DFT results

compound & space group & method & result \\
\hline
Ag3S2Br2 & C2/m & DFT (r2SCAN) & plasma frequency 2.12 eV; root-mean-square Fermi velocity 3.53 ×10⁵ m/s; ρλ 41.1 ×10⁻¹⁶ Ω m²; minimum unscreened plasma frequency 1.40 eV; highest plasma frequency ω$_{p}$ in any direction 2.76 eV; electrical resistivity times electron mean free path (ρ·λ) for transport along the best axis 26.1 ×10⁻¹⁶ Ω m² \\
Hg$_{2}$Mo$_{2}$O$_{7}$ & No. 2 & DFT (r2SCAN) & density ρ 7.05 g/cc; energy above the convex hull of competing phases -7 meV/atom; atomisation energy per atom 4.55 eV per atom \\